formula & symmetry & theory & result \\
\hline
Al2B4SbPAs4 & Cm & HSE06 & conventional cell volume (24 atoms) 401.9 Å³; volume per atom 16.75 Å³ \\
NaLiLa2Ti4O12 & P1 & r2SCAN & unit cell volume 231.4 Å³; number of formula units Z 1 \\
USr2S4 & Pbam & r²SCAN+rVV10 & volume of the conventional unit cell (Z = 2) 371.8 Å³ \\
In4GaBAs6 & Cm & HSE06 & cell volume V 593.0 Å³; number of formula units Z 2; volume per atom 24.71 Å³ \\
CuPdSb2 & P-3m1 & PBEsol & cell volume V (4 atoms) 78.46 Å³ \\
Al2Ga5InN2P6 & Cm & r2SCAN & conventional cell volume 598.1 Å³; number of atoms in the cell 32 \\
beta-quartz silicon dioxide & - & PBE+U & cell volume 126.2 Å³; number of atoms in the cell 9; volume per atom 14.03 Å³ \\
ZnAuYb & Pnma & r2SCAN & volume of the conventional unit cell (12 atoms) 244.3 Å³; volume per atom 20.36 Å³ \\